Computed values

We ran r2SCAN on VPt₁₂Sn₃ [P4/mmm] and found that its ρλ along the worst axis is 45.9 ×10⁻¹⁶ Ω m² and its spin polarisation of the current is 20 %.
When FeAl₅ [Pmma] is calculated with r2SCAN, the ρλ along the worst axis is 38.1 ×10⁻¹⁶ Ω m².
We ran r2SCAN on CaRu₂Sb₃ [Cmcm] and found that its ρλ along the worst axis is 48.8 ×10⁻¹⁶ Ω m².
When Ca₃Pt₂Zn₉ [Immm] is calculated with r2SCAN, the ρλ along the worst axis is 20.5 ×10⁻¹⁶ Ω m².
When Sc₄AuC₂S [P6̄m2] is calculated with r2SCAN, the ρλ along the worst axis is 165 ×10⁻¹⁶ Ω m² and the spin polarisation of the current is 6 %.
When Zr₆Zn₅Al [Immm] is calculated with r2SCAN, the ρλ along the worst axis is 21.4 ×10⁻¹⁶ Ω m².
We ran r2SCAN on Zr5B2Te [I4/mcm] and found that its ρλ along the worst axis is 21.3 ×10⁻¹⁶ Ω m² and its spin polarisation of the current is -7 %.
We ran r2SCAN on CsCu₄S₃ [P4/mmm] and found that its ρλ along the worst axis is 245 ×10⁻¹⁶ Ω m².
When Ti₂NiPt₂CuZn₂ [P4̄m2] is calculated with r2SCAN, the ρλ along the worst axis is 20.6 ×10⁻¹⁶ Ω m².
We ran r2SCAN on Cu2GaAl2 [Pmmn] and found that its ρλ along the worst axis is 23.8 ×10⁻¹⁶ Ω m².
We ran r2SCAN on Zr6NiBi2 [P-62m] and found that its ρλ along the worst axis is 57.1 ×10⁻¹⁶ Ω m².
We ran r2SCAN on CeEuPt2Ge4 [Amm2] and found that its ρλ along the worst axis is 44.4 ×10⁻¹⁶ Ω m².
When La2Pd2Ge3 [Cmcm] is calculated with r2SCAN, the ρλ along the worst axis is 51.1 ×10⁻¹⁶ Ω m².
We ran r2SCAN on Ba₂LaCu₆ [P6/mmm] and found that its ρλ along the worst axis is 18.2 ×10⁻¹⁶ Ω m².
When Mn₂Rh₃Ga [Cmmm] is calculated with r2SCAN, the ρλ along the worst axis is 55.0 ×10⁻¹⁶ Ω m².
When CaPd₆Ag₅ [Immm] is calculated with r2SCAN, the ρλ along the worst axis is 18.0 ×10⁻¹⁶ Ω m².
When ScPtCu [Cmcm] is calculated with r2SCAN, the ρλ along the worst axis is 27.9 ×10⁻¹⁶ Ω m².
When CoNiP [P4/nmm] is calculated with r2SCAN, the ρλ along the worst axis is 38.3 ×10⁻¹⁶ Ω m².
When ZrMn₆Al₆ [Imm2] is calculated with r2SCAN, the ρλ along the worst axis is 51.0 ×10⁻¹⁶ Ω m².
When Ca₅Ga₂Ge [I4/mcm] is calculated with r2SCAN, the ρλ along the worst axis is 37.3 ×10⁻¹⁶ Ω m² and the spin polarisation of the current is 0.0 %.
When MgZrZnGa [Pmmm] is calculated with r2SCAN, the ρλ along the worst axis is 19.8 ×10⁻¹⁶ Ω m².
When Ti₂Ta₃Si₄ [P2₁/c] is calculated with r2SCAN, the ρλ along the worst axis is 24.1 ×10⁻¹⁶ Ω m².
We ran r2SCAN on Mg₂NiIrAs₂ [Ibam] and found that its ρλ along the worst axis is 30.9 ×10⁻¹⁶ Ω m².
When FeCuP₆ [C2/m] is calculated with r2SCAN, the ρλ along the worst axis is 55.0 ×10⁻¹⁶ Ω m².
We ran r2SCAN on Fe₃RhAs₄ [Pm] and found that its ρλ along the worst axis is 56.2 ×10⁻¹⁶ Ω m².
When CaPtGe [P2₁/c] is calculated with r2SCAN, the ρλ along the worst axis is 59.2 ×10⁻¹⁶ Ω m².
We ran r2SCAN on La₃NiAl₃Ge₂ [P6̄2m] and found that its ρλ along the worst axis is 37.5 ×10⁻¹⁶ Ω m².
We ran r2SCAN on Sc6CP2S3 [C2/m] and found that its ρλ along the worst axis is 23.2 ×10⁻¹⁶ Ω m².
We ran r²SCAN+rVV10 on Sr₃Rh [Cmcm] and found that its ρλ along the worst axis is 36.9 ×10⁻¹⁶ Ω m².
When LaMg₃Ni₂ [C2/m] is calculated with r2SCAN, the ρλ along the worst axis is 22.1 ×10⁻¹⁶ Ω m².
We ran r²SCAN+rVV10 on DyZrSb [I4/mmm] and found that its ρλ along the worst axis is 30.2 ×10⁻¹⁶ Ω m².
When ScCrMn [I2₁2₁2₁] is calculated with r2SCAN, the ρλ along the worst axis is 75.8 ×10⁻¹⁶ Ω m².